We ran PET-OMat-S (machine-learned potential) on rhombohedral Sc2CrFeO6 (R3) and found that its unit cell volume (hexagonal axes, 30 atoms) is 333.5 Å³.
When hexagonal Zr2Al3C4 (P63/mmc) is calculated with GGA-PBEsol, the unit cell volume (Z = 2) is 213.4 Å³.
When tetragonal HfNbNi2 (P4/mmm) is calculated with GGA-PBEsol, the unit cell volume is 59.13 Å³ and the number of atoms in the cell is 4.
When Sr2AlGaSn2H2 (P3m1) is calculated with r²SCAN, the unit cell volume is 356.2 Å³ and the number of atoms in the cell is 16.
We ran HSE on A15 Mo3Ga (Pm-3n) and found that its unit cell volume (8 atoms) is 118.7 Å³.
When orthorhombic Sr3Pt2Zn3 (Cmcm) is calculated with r²SCAN, the unit cell volume is 786.9 Å³ and the number of atoms in the cell is 32.
We ran r2SCAN+rVV10 on monoclinic Ca4BiBr5 (P2/m) and found that its unit cell volume (Z = 1) is 323.5 Å³.
We ran r²SCAN on orthorhombic Ca3ZrO5 (Pnnm) and found that its unit cell volume is 492.1 Å³ and its number of formula units Z is 4.
We ran BEEF-vdW on rhombohedral C (R-3m) and found that its unit cell volume (hexagonal axes, 12 atoms) is 116.7 Å³.
When rhombohedral GdTlTe2 (R-3m) is calculated with GGA-PBEsol, the unit cell volume (hexagonal axes) is 401.2 Å³ and the number of atoms in the cell is 12.
We ran r²SCAN on tetragonal ThMnCuSi2 (P42/mmc) and found that its unit cell volume (Z = 2) is 170.9 Å³.
We ran PET-OMat-S (machine-learned potential) on trigonal PbGe2C3 (P3m1) and found that its unit cell volume (Z = 1) is 86.01 Å³.
When cubic PtZnGa (F-43m) is calculated with r²SCAN, the unit cell volume (Z = 4) is 206.6 Å³.
When monoclinic KTlPb2S3 (Pm) is calculated with r2SCAN+rVV10, the unit cell volume is 408.8 Å³, the number of atoms in the cell is 14 and the volume per atom is 29.20 Å³.
We ran HSE on orthorhombic Ca2AsSb2 (Immm) and found that its unit cell volume is 272.2 Å³ and its number of atoms in the cell is 10.
When tetragonal LaAu4In2 (I4/mmm) is calculated with HSE, the unit cell volume (Z = 2) is 296.7 Å³.
When orthorhombic CuGaSe2 (Pmn21) is calculated with GGA-PBE, the unit cell volume is 189.4 Å³, the number of formula units Z is 2 and the volume per atom is 23.68 Å³.
When orthorhombic Sc4InSbO (Cmcm) is calculated with r²SCAN, the unit cell volume is 565.0 Å³ and the number of formula units Z is 4.
We ran HSE12 on triclinic ZnInAlSeTe3 (P1) and found that its unit cell volume (Z = 1) is 215.6 Å³.
When tetragonal Cu2BiInSe4 (I-42m) is calculated with MACE-MPA-0 (machine-learned potential), the unit cell volume is 433.5 Å³, the number of atoms in the cell is 16 and the volume per atom is 27.10 Å³.
We ran r2SCAN+U on triclinic CuMn2F6 (P1) and found that its unit cell volume (18 atoms) is 229.3 Å³ and its volume per atom is 12.74 Å³.
We ran r2SCAN+rVV10 on tetragonal Sc2AlC2 (I4/mmm) and found that its unit cell volume is 136.9 Å³ and its number of formula units Z is 2.
When Cu3SbSe4 (P-43m) is calculated with r²SCAN, the unit cell volume is 181.1 Å³ and the number of formula units Z is 1.
We ran PET-MAD-S 1.6 (machine-learned potential) on orthorhombic Ga2SbP2As (Pmm2) and found that its unit cell volume is 292.0 Å³ and its number of formula units Z is 2.